DFT-PBE run on L21 MnCo2Ge finished: volume of the unit cell (Z = 4) = 188.6 Å³, volume per atom = 11.79 Å³
DFT-HSE06 run on GeSi5C5Sn [P3m1] finished: volume of the unit cell (Z = 1) = 150.0 Å³